Simulation summary

[r²SCAN] Ca2MgAu4Al3 (space group P-4m2): unscreened Drude plasma energy = 5.16 eV, smallest eigenvalue of the unscreened plasma frequency tensor = 4.18 eV, first (lowest) plasmon energy = 8.37 eV, plasmonic quality factor −ε1/ε2 at 633 nm = 1.1, solar absorptivity of the opaque material = 25 %, daylight transmittance of a 10 nm film = 32 %
[r²SCAN] RhSi2O(PO4)3 (space group P321, #150): average Bader volume per Rh atom = 11.7 Å³, average Bader volume per Si atom = 2.7 Å³, average Bader volume per P atom = 2.8 Å³, average Bader volume per O atom = 16.3 Å³
[r²SCAN+rVV10] CsBeMnSe3 (space group Cmcm): principal EFG component Vzz at the Cs site = 9.80 ×10²¹ V/m², asymmetry parameter η of the Cs EFG tensor = 0.86, Cs quadrupolar coupling magnitude = 0.813 MHz, highest NQR transition frequency for Cs = 0.160 MHz, principal EFG component Vzz at the Be site = -0.15 ×10²¹ V/m², asymmetry parameter η of the Be EFG tensor = 0.22
[r²SCAN] NiPt2Zn (space group Pmmm): magnitude of the Ni spin magnetic moment with spin-orbit coupling = 1.04 μ_B
[r²SCAN+rVV10] TlCuPuSe3 (space group Cmcm, #63): total magnetic moment per atom = 0.67 Bohr magnetons per atom
[r²SCAN] B1 zirconium monocarbide (remark: without LO-TO splitting): maximum zone-center phonon frequency (no LO-TO splitting) = 405 cm^-1 [experiment: zone-centre TO phonon 13 THz (zone-centre optical mode, TO and LO not distinguished)]
[PET-OMat-S (machine-learned potential)] Ag2HPS4 (space group P1), Si substituting for P, 1 in 4: substitution energy E_sub = -0.75 eV
[r²SCAN+rVV10 with dielectric-dependent hybrid r²SCAN band edges] tetragonal ZnSnAs2(100)/tetragonal AlInP2(001) [zincblende (100)] heterojunction, coincidence cell 4 (remark: not checked against measurements): valence-band edge of the film above that of the substrate = 0.88 eV, conduction-band edge of the film above that of the substrate = -0.86 eV
[r²SCAN] MgIrIn (space group P42/mmc, #131): calculated band gap with SOC = 0.00 eV
[r²SCAN] (10-10) FrRb2Br3 surface (space group P-3m1, #164), slab thickness = 4.3 Å: γ_surf = 0.23 J/m²
[r²SCAN] BaCaRu2Ge2 (space group P4mm, #99): principal EFG component Vzz at the Ba site = -6.86 ×10²¹ V/m², asymmetry parameter η of the Ba EFG tensor = 0.00, Ba quadrupolar coupling magnitude = 39.2 MHz, highest NQR transition frequency for Ba = 19.6 MHz, principal EFG component Vzz at the Ca site = 0.26 ×10²¹ V/m², asymmetry parameter η of the Ca EFG tensor = 0.00
[TASK] Lu2SiO5 (lutetium oxyorthosilicate) (space group P21/c, #14), Cu substituting for Si (CuSi), on 1 of 4 sublattice sites: total spin magnetic moment of the cell = 2.987 μ_B, largest local spin magnetic moment μ_spin = 1.036 μ_B